Simulation summary

crystal & symmetry & system & method & remark & density of states N(E) averaged over approximately EF ± 0.4 eV [states/eV per atom] \\
\hline
Mg₂Ir₅CuB₂ & P4/mbm & - & r²SCAN & doubtful & 0.452 \\
Hf₄CN₃ & P4/mmm & neutral vacant nitrogen site (site 1 of 2), 32-atom cell & r²SCAN & - & 0.293 \\